PBEsol+DMFT run on Ti3ScN4 (Pm-3m), on the lattice of ScHf3N4 finished: Sommerfeld constant = 11.496 mJ/(mol K²)
PBEsol+DMFT run on SnMo2C (P-6m2), on the lattice of Mo2GaC finished: Sommerfeld constant = 7.560 mJ/(mol K²)
PBEsol+DMFT run on ZrTiFe2 (P4/mmm) finished: Sommerfeld constant = 5.972 mJ/(mol K²)
PBEsol+DMFT run on B2 RuAl (Pm-3m) finished: Sommerfeld constant = 4.578 mJ/(mol K²)
PBEsol+DMFT run on SnZnNb4C2 (P-6m2), (11-20)-oriented surface, 4.8 Å film finished: Sommerfeld constant = 13.712 mJ/(mol K²)
PBEsol+DMFT run on AlCoTaLi (F-43m), (110)-oriented surface, 4.2 Å film finished: Sommerfeld constant = 14.264 mJ/(mol K²)
PBEsol+DMFT run on Nb5Te4 (I4/m), (101)-oriented surface, 6.8 Å film finished: Sommerfeld constant = 14.598 mJ/(mol K²)
PBEsol+DMFT run on InNi2 (Cmcm) finished: Sommerfeld constant = 6.909 mJ/(mol K²)